Calculated properties

[r²SCAN] BiCuO3 (Pnma), at 300 K: phonon frequency below which 50% of the heat is carried for a grain size of 100 nm = 57 cm^-1, phonon frequency below which 90% of the heat is carried for a grain size of 100 nm = 283 cm^-1
[r²SCAN] CeHf7O16 (#2), at 300 K: phonon frequency below which 50% of the heat is carried for a grain size of 100 nm = 72 cm^-1, phonon frequency below which 90% of the heat is carried for a grain size of 100 nm = 217 cm^-1
[r2SCAN+U] Zn2Fe(PO4)2 (#2), at 300 K: phonon frequency below which 50% of the heat is carried for a grain size of 100 nm = 65 cm^-1, phonon frequency below which 90% of the heat is carried for a grain size of 100 nm = 200 cm^-1
[r2SCAN+rVV10] NaCl-type barium selenide, at 600 K: phonon frequency below which 50% of the heat is carried for a grain size of 100 nm = 64 cm^-1, phonon frequency below which 90% of the heat is carried for a grain size of 100 nm = 97 cm^-1